DFT results

As measured, W0.50Ta0.50Se2 (alloy, CdCl2 type, R-3m) has a density of 8.999 g/cm³ (powder, X-ray density). According to r²SCAN+rVV10, Se4TaW in #6 has a density ρ of 8.86 g/cm3, an energy relative to competing phases of 14 meV atom⁻¹, an atomization energy per atom of 5.35 eV per atom and a density of states at the Fermi level of 0.43 per eV per atom.
At the DFT (PBE) level, Heusler MnRu2Si shows a density ρ of 9.18 g/cm3, an energy relative to competing phases of -107 meV atom⁻¹, an atomization energy per atom of 5.94 eV per atom and a density of states at the Fermi level of 0.60 per eV per atom.